monoclinic Cr4Y2Ba6O15 (C2, No. 5) | PBE+U | unit cell volume 875.3 Å³ | number of atoms in the cell 54
ZrCuAl5 (P4/mmm) | DFT-HSE06 | unit cell volume 117.1 Å³ | number of formula units Z 1
hexagonal EuLiSb (P-6m2, No. 187) | r2SCAN+rVV10 | unit cell volume (Z = 1) 79.77 Å³
MgTe (R3m) | DFT (LDA) | unit cell volume (hexagonal axes) 581.4 Å³ | number of atoms in the cell 18